DFT results

## InZrF5 (space group C2/c, No. 15)
r²SCAN results
F 2p orbital occupancy per atom: 5.5
occupied F 2p band center relative to the valence band maximum: -4.65 eV

## V4SnSiC2 (space group P-6m2, No. 187)
r²SCAN results
net spin magnetisation including spin-orbit coupling: 0.63 μB per formula unit

## (001)-oriented n = 3 Ruddlesden-Popper Ca4Ti3O10 surface
r²SCAN results
surface energy: 0.92 J/m2

## FeCoAlSi (space group Pmmm, No. 47)
r²SCAN results
ρλ figure of merit along the worst transport axis: 30.5 ×10⁻¹⁶ Ω m²
transport spin polarization: 19 %

## Zr4CuIn3 (space group P4/mmm, No. 123), with the lattice vectors of Zr4AuIn3
GGA-PBEsol results
DOS near EF (about ±0.2 eV): 0.637 states/eV per atom
shear modulus (VRH average): 48.24 GPa
modulus of elasticity (Hill average): 123.8 GPa
C11: 153.4 GPa
C12: 55.54 GPa
C13: 73.96 GPa

## InTa2S4 (space group Imm2, No. 44)
r²SCAN results
σ_abs/V for a small spherical nanoparticle in water at λ = 400–700 nm: 7.4 μm²/μm³
σ_abs/V for a small spherical nanoparticle in water at λ = 700–1350 nm: 5.3 μm²/μm³

## Ag2SnTe3 (space group Cc)
r²SCAN+rVV10 results
single-crystal elastic constant C46: -4.7 GPa

## La3GaO6 (space group Cmc21, No. 36)
r²SCAN results
E_f: -3.34 eV per atom

## LuB6O9(OH)3 (space group R3c, No. 161)
r²SCAN results
theoretical energy gap: 6.70 eV

## CoRuAsO6 (space group P-31c, No. 163)
r²SCAN+U results
average cobalt spin moment with its induced spin polarisation included: 3 μ_B
average ruthenium spin moment with its induced spin polarisation included: 3 μ_B

## K14TlY10Sc5S30 (space group C2)
r²SCAN results
volume per atom: 24.9 Å3/atom

## YBO3 (space group Cmcm, No. 63)
r²SCAN results
thermal pressure slope ∂Pth/∂T along a at 300 K: 3.5 MPa/K
∂Pb/∂T at constant strain at 300 K: 3.4 MPa/K
thermal pressure coefficient along the c axis at 300 K: 3.2 MPa/K

## YMg8Pd4 (space group I4/mmm, No. 139)
r²SCAN results
single-crystal elastic constant C11: 139 GPa
single-crystal elastic constant C12: 45.0 GPa
single-crystal elastic constant C13: 33.0 GPa
single-crystal elastic constant C33: 169 GPa
single-crystal elastic constant C44: 21.4 GPa
single-crystal elastic constant C66: 22.1 GPa

## CaMgGa (space group Pnma, No. 62)
r²SCAN results
unscreened intraband plasma energy: 3.48 eV
smallest principal Drude plasma energy ħω_p: 3.11 eV
ħω of the lowest plasmon: 11.81 eV
localized surface plasmon resonance quality factor −ε1/ε2 at 633 nm: 0.50
solar absorptance αs (opaque): 38 %
visible light transmission (VLT) through a 10 nm film: 26 %

## Sr6TeSe3S2 (space group C2/m, No. 12), hole transport
r²SCAN + spin-orbit coupling results
maximum PF/τ at 300 K: 4.1 ×10¹⁰ W/(m K² s)
maximum PF/τ at 600 K: 11 ×10¹⁰ W/(m K² s)
maximum PF/τ at 900 K: 16 ×10¹⁰ W/(m K² s)

## Au(SeO3)Cl (space group P-1, No. 2), substitutional nitrogen impurity at the oxygen site (N_O), 2i site at (0.09, 0.0, 0.68)
r²SCAN+rVV10 with HSE06 band edges results
(1+/0) level relative to the valence band maximum: 0.09 eV
(1+/0) level's depth below the conduction band minimum: 2.67 eV
(0/1−) level relative to the valence band maximum: 2.17 eV
(0/1−) level's depth below the conduction band minimum: 0.59 eV